First-principles data

Al3B2As5 (space group Imm2); PET-OMat-S+D3(BJ) (machine-learned potential); unit cell volume: 376.3 Å³; number of formula units Z: 2
cesium sodium antimonide (CsNa2Sb) (space group No. 225); HSEsol; unit cell volume: 507.2 Å³; number of atoms in the cell: 16
magnesium aluminum phosphide (Mg3AlP3) (space group No. 10); DFT-r2SCAN; conventional cell volume (Z = 2): 302.0 Å³; volume per atom: 21.57 Å³
niobium titanium boride (NbTiB4) (space group No. 191); mBEEF; unit cell volume (Z = 1): 52.60 Å³; volume per atom: 8.767 Å³
MgAu2Al (space group Fm-3m); DFT-r2SCAN; unit cell volume: 265.8 Å³; number of formula units Z: 4
KYP2S7 (space group No. 14); DFT-r2SCAN; unit cell volume: 1073 Å³; number of atoms in the cell: 44
intermetallic Sc4Au3 (space group No. 166); DFT-r2SCAN; unit cell volume (hexagonal axes): 447.7 Å³; number of atoms in the cell: 21; volume per atom: 21.32 Å³
silver indium sulfide (AgInS2) (space group No. 156); DFT-PBEsol; unit cell volume (Z = 1): 84.09 Å³
ScLiS2 (space group R-3m); PET-OMAD-S (machine-learned potential); volume of the unit cell (hexagonal axes): 264.4 Å³; number of atoms in the cell: 12; volume per atom: 22.03 Å³
Ta3TiMn8Al4 (space group Pm-3m); PET-OMat-S (machine-learned potential); conventional cell volume: 213.1 Å³; number of atoms in the cell: 16; volume per atom: 13.32 Å³
9R perovskite BaSiO3; DFT-HSE06; conventional cell volume (hexagonal axes): 528.8 Å³; number of atoms in the cell: 45
intermetallic Fe2CoNi (space group No. 10); DFT-PBE; volume of the conventional unit cell (Z = 1): 45.71 Å³; volume per atom: 11.43 Å³
strontium palladium gold germanide (SrPdAu2Ge) (space group No. 44); DFT-r2SCAN; volume of the conventional unit cell (10 atoms): 210.3 Å³
BiSn2Se2Br3 (space group No. 36); r²SCAN+rVV10; unit-cell volume: 1005 Å³; number of atoms in the cell: 32; volume per atom: 31.41 Å³
Sr2LuSbO6 (space group No. 12); SevenNet-0 (machine-learned potential); unit-cell volume: 281.1 Å³; number of formula units Z: 2
Ba2MgWS6 (space group Fm-3m); PET-MAD-S 1.6 (machine-learned potential); unit cell volume: 925.7 Å³; number of formula units Z: 4; volume per atom: 23.14 Å³
RbCaNbS4 (space group P21/m); r²SCAN+rVV10; volume of the conventional unit cell (14 atoms): 392.1 Å³
ThSbSe (space group P4/nmm); r²SCAN+rVV10; conventional cell volume: 159.4 Å³; number of formula units Z: 2
body-centered cubic Mg; DFT-PBEsol; cell volume (2 atoms): 44.92 Å³
Y2Si7O2 (space group R-3m); DFT-r2SCAN; unit cell volume (hexagonal axes, Z = 6): 1221 Å³
intermetallic DyNiAl (space group No. 189); DFT-r2SCAN; volume of the conventional unit cell (Z = 3): 160.2 Å³
In8Ga4PNSb10 (space group No. 156); DFT-PBEsol; cell volume V (24 atoms): 722.8 Å³; volume per atom: 30.12 Å³
CuGa2AsSeS (space group C2221); PET-MAD-S 1.6 (machine-learned potential); volume of the unit cell (24 atoms): 507.1 Å³
barium platinum oxide (Ba3PtO4) (space group No. 139); DFT-r2SCAN; cell volume (Z = 2): 291.5 Å³